## Ag$_{2}$HfV$_{2}$O$_{8}$ [P$\bar{3}$, #147], non-spin-polarized
r²SCAN+U results
ρ: 5.15 g/cm³

## SrScZrN3 [P21/m]
r2SCAN meta-GGA results
ρ: 5.49 g/cm³
signed distance to the hull of all other phases (positive above): 26 meV atom⁻¹
cohesion energy: 6.06 eV atom⁻¹

## Sc5SbSe4 [Immm]
r2SCAN meta-GGA results
ρ: 5.14 g/cm³
signed distance to the hull of all other phases (positive above): 44 meV atom⁻¹
cohesion energy: 4.93 eV atom⁻¹
DOS at the Fermi level: 0.57 per eV per atom

## LiCa$_{5}$V$_{3}$O$_{9}$ [C2/m, #12]
HSE06 hybrid DFT results
ρ: 3.92 g/cm³
signed distance to the hull of all other phases (positive above): 65 meV atom⁻¹

## Fe$_{6}$GaGe [P4/mmm, #123]
r2SCAN meta-GGA results
ρ: 8.19 g/cm³
signed distance to the hull of all other phases (positive above): 49 meV atom⁻¹
cohesion energy: 4.39 eV atom⁻¹
DOS at the Fermi level: 0.54 per eV per atom

## SrAgSn$_{2}$ [Cmcm, #63]
r2SCAN meta-GGA results
remark: elastically unstable
ρ: 6.69 g/cm³

## Nb2C [Pnnm], no spin
r2SCAN meta-GGA results
ρ: 7.81 g/cm³
cohesion energy: 7.39 eV atom⁻¹
DOS at the Fermi level: 0.394 per eV per atom
experiment: Nb2C (hexagonal): density 7.8 g/cm³ (298 K); Nb2C (hexagonal, P63/mmc): cohesive energy 8.1 eV per atom (atomization energy from thermochemical data at 298 K)

## Pd$_{2}$Au [Immm, #71]
r2SCAN meta-GGA results
ρ: 14.4 g/cm³

## Li$_{2}$ZrWO$_{6}$ [R3, #146]
r2SCAN meta-GGA results
ρ: 5.96 g/cm³
signed distance to the hull of all other phases (positive above): 48 meV atom⁻¹
cohesion energy: 6.16 eV atom⁻¹

## CaPb$_{4}$Te$_{5}$ [I4/m, #87]
HSE06 hybrid DFT results
ρ: 7.299 g/cm³
⟨d$_{NN}$⟩: 3.226 Å
a-axis length: 10.27 Å
unit cell dimension c: 6.506 Å
mean distance between the tellurium site and the 6 closest atoms: 3.249 Å

## KCoO2 [P4/nmm]
r²SCAN+U results
ρ: 3.78 g/cm³
signed distance to the hull of all other phases (positive above): -32 meV atom⁻¹
experiment: density 3.65 g/cm³ (tetragonal, powder, directly measured, not X-ray density)

## amorphous Zr55Ta31Nb7Ti7 oxide
r²SCAN+rVV10 results
remark: a learned potential made the glass
mass density: 6.166 g/cm³
elastic modulus: 110.697 GPa
mean number of nearest neighbours around a cation: 6.238
bond length (mean): 2.065 Å
formation energy: -3.358 eV atom⁻¹

## Au$_{2}$InBi$_{3}$ [Amm2, #38]
r2SCAN meta-GGA results
ρ: 11.94 g/cm³
⟨d$_{NN}$⟩: 3.053 Å
a-axis length: 4.033 Å
unit-cell parameter b: 4.547 Å
unit cell dimension c: 17.22 Å
average distance from the Au site to its first coordination shell: 3.182 Å

## YIrAl [P$\bar{6}$2m, #189]
r2SCAN meta-GGA results
ρ: 8.94 g/cm³
signed distance to the hull of all other phases (positive above): 40 meV atom⁻¹
cohesion energy: 5.92 eV atom⁻¹
DOS at the Fermi level: 0.65 per eV per atom

## glassy CoSiB (atomic ratio Co:Si:B = 58:11:31)
r2SCAN meta-GGA results
remark: a learned potential made the glass
mass density: 7.424 g/cm³
mean coordination number: 11.51
bond length (mean): 2.331 Å
formation energy: -0.092 eV atom⁻¹

## (NH$_{4}$)$_{3}$Ga$_{2}$(PO$_{4}$)$_{3}$ [C2/c, #15]
r2SCAN meta-GGA results
ρ: 2.74 g/cm³
experiment: (NH4)3Ga2(PO4)3 (monoclinic): density 2.73 g/cm³ (calculated from X-ray cell)